BiScTeO6 [P-31c], at 300 K
functional: DFT (r2SCAN)
lattice thermal conductivity along the a axis within a single 100 nm grain: 2.9 W m-1 K-1
lattice thermal conductivity along the b axis within a single 100 nm grain: 2.9 W m-1 K-1
κL along c in a single 100 nm grain: 2.7 W m-1 K-1

SrAs2O6 [P-31m]
functional: hybrid DFT (HSE06)
mean atomic volume: 12.4 Å^3/atom

La5P4O [I4]
functional: r2SCAN+rVV10
La 5d electron count per atom (filled states): 1.9
mean energy of the filled lanthanum 5d states measured from the Fermi level: -2.96 eV
La 4f electron count per atom (filled states): 0.2
mean energy of the filled lanthanum 4f states measured from the Fermi level: -2.22 eV
P 3p electron count per atom (filled states): 3.8
mean energy of the filled phosphorus 3p states measured from the Fermi level: -2.36 eV

amorphous Ti–Nb–Bi–Te–O (13.3 at.% Ti, 3.6 at.% Nb, 2.7 at.% Bi, 13.6 at.% Te and 66.8 at.% O)
functional: r2SCAN+rVV10
remark: a learned potential made the glass
Cahill minimum lattice thermal conductivity at 300 K: 0.75 W m-1 K-1
Cahill-Pohl minimum thermal conductivity at high temperature: 0.80 W m-1 K-1
longitudinal sound velocity: 3.99 km s⁻¹
transverse sound velocity vt: 2.23 km s⁻¹

RbLi2YCl6 [R-3]
functional: hybrid DFT (HSE06)
calculated electronic band gap: 6.69 eV

alpha-MnMoO4-type CrVO4 [C2/m]
functional: r2SCAN+U
magnetization M: 0.00 μ_B/atom

KLiMn5Cu2As5 [P-4m2]
functional: DFT (r2SCAN)
mean atomic volume: 19.0 Å^3/atom

SrCuInS3 [P21/m]
functional: r2SCAN with HSE06 band edges
Fermi-level limit for hole doping measured upward from the top of the valence band: -0.43 eV
depth of the n-type pinning level below EC: 0.70 eV

GaAl2N3 [I4/mmm], +1.6% (001) biaxial strain, out-of-plane dimension fixed
functional: DFT (r2SCAN)
mean nearest-neighbour (NN) spacing: 2.030 Å
distance from gallium to the closest atom in its first coordination shell: 2.084 Å
maximum first-shell Ga–neighbour separation r_max: 2.088 Å

Bi3In5S12 [C2/m], negative charge carriers (e⁻)
functional: HSE06 + SOC
absolute Seebeck coefficient S(T = 300 K) at doping level N = 1e+18 cm⁻³: -552 μV/K
absolute Seebeck coefficient S(T = 300 K) at doping level N = 1e+19 cm⁻³: -354 μV/K
absolute Seebeck coefficient S(T = 300 K) at doping level N = 1e+20 cm⁻³: -160 μV/K
absolute Seebeck coefficient S(T = 300 K) at doping level N = 1e+21 cm⁻³: -33 μV/K

Co2Si(100) grown on As2Te3(201)
functional: r2SCAN+rVV10
shortest distance across the interface: 2.23 Å
interface dipole Δ: -0.599 eV

LiAlB4C4 [P21/c]
functional: DFT (r2SCAN)
bulk modulus B0: 158 GPa

crystalline HfZrC2 on amorphous HfO2 with 2 O/nm² between them
functional: DFT (r2SCAN)
remark: a learned potential made the glass
metal work function after separation from the dielectric: 4.611 eV
unrelaxed work of separation: 3.425 J/m^2

ordered MoTe1.5Se0.5 [P-6m2]
functional: r2SCAN+rVV10
Mo phonon band center: 210 cm⁻¹
Te phonon band center: 139 cm⁻¹
Se phonon band center: 175 cm⁻¹

VWRh6 [P4/mmm]
functional: DFT (r2SCAN)
plasma frequency: 5.37 eV
rms Fermi velocity ⟨v_F²⟩^(1/2): 5.34 ×10⁵ m/s
ρλ: 9.69 ×10⁻¹⁶ Ω m²
lowest Drude plasma frequency: 5.14 eV
plasma frequency along the direction where it is highest: 5.49 eV
figure of merit ρλ along the optimal transport axis: 9.33 ×10⁻¹⁶ Ω m²

C2/m NbSb2(10-1) on Pnma Zr3N4(100)
functional: r2SCAN+rVV10
remark: this method failed a lab check: work of separation
work of separation (WoS): 1.05 J/m^2

Na2Se(111) grown on SbI3(0001)
functional: r2SCAN+rVV10
work of separation (WoS): 0.214 J/m^2
shortest distance across the interface: 3.15 Å
interface dipole Δ: -0.419 eV

Y2RuSnC [P4/mmm]
functional: DFT (r2SCAN)
abs. cross section per particle volume (small sphere in water, 400–700 nm): 17 μm²/μm³
abs. cross section per particle volume (small sphere in water, 700–1350 nm): 7.2 μm²/μm³

YCuGa [P-6m2]
functional: DFT (r2SCAN)
Ga-site Vzz: 11.0 ×10²¹ V/m²
asymmetry parameter of the electric field gradient at Ga: 0.00
size of the Ga NMR quadrupolar coupling CQ: 45.5 MHz
highest Ga NQR frequency: 22.7 MHz

HfCoAl [P31m], neutral Hf-on-Al antisite, calculated in a cell of 27 atoms
functional: DFT (r2SCAN)
near-Fermi-level density of states (DOS, window half-width ≈ 0.4 eV): 0.625 states/eV per atom

Cd3TeS2 [Fdd2]
functional: r2SCAN+rVV10 shifted to the HSE06 gap
refractive index n (λ → ∞): 2.46
optical dielectric constant: 6.06
refractive index at a wavelength of 589 nm: 2.71
zero-frequency electronic birefringence Δn(0): 0.006
Δn at 589 nm: 0.034
direct-transition absorption onset at α = 1 × 10⁴ cm⁻¹: 1.77 eV

Ge(100) contacted by Ta
functional: r2SCAN with HSE06 band edges
barrier height ΦBn: 0.54 eV
barrier height ΦBp: 0.12 eV
measured: Ta on Ge: Schottky barrier for electrons 0.552 eV (n-type, sputtered, no nitrogen)

In11Se16 [P-4m2]
functional: DFT (r2SCAN)
intermediate principal plasma energy normalized to the largest: 1
flat-surface absorptance averaged over the solar spectrum: 75 %
T_vis (daylight, 10 nm thick film): 68 %
negative of the ratio of the real to the imaginary part of the permittivity at 633 nm: 0.00
reflectivity at 633 nm: 26 %
absolute reflectance anisotropy between polarizations at 633 nm: 0 points

CdHgS2 [Pmc21]
functional: mBJ
calculated electronic band gap: 1.60 eV